Simulation summary

Within r2SCAN+rVV10, MnNbS4 (C2/m) is found to have a logarithmic volume derivative of the magnetic moment of 0.55 and a bulk modulus B of 32.6 GPa.

W5ReC6 (P-62m) was studied in r2SCAN, where its modulus of elasticity in shear equals 313 GPa and its modulus of elasticity equals 749 GPa.

Within r2SCAN, Sm2Al3Ge4 (Cmce) (remark: metallic, and in good metals electrons carry most of the heat) is found to have a ratio of bulk modulus to shear modulus of 1.83, a longitudinal sound velocity vL of 4.71 km/s, a transverse wave speed cT of 2.65 km/s, an average elastic wave velocity vm of 2.94 km/s, a characteristic Debye temperature Θ of 324 K and an amorphous limit of the lattice thermal conductivity of 0.76 W/m-K.

The indium vacancy paired with a zinc antisite on the gallium site (V_{In}–Zn_{Ga}) in IGZO (P2/m) (ordered alloy structure) was studied in HSE06 (remark: Zn_Ga–v_In(-4) can rearrange into a lower defect; Zn_Ga–v_In(-4) may not be converged; Zn_Ga–v_In can rearrange into a lower defect; shallow levels aren't counted), where its lowest stable charge state equals -4 e.